Calculated properties

- Li4Sr3Si2N6 [No. 12]: r2SCAN meta-GGA cell volume (Z = 2) 365.4 Å³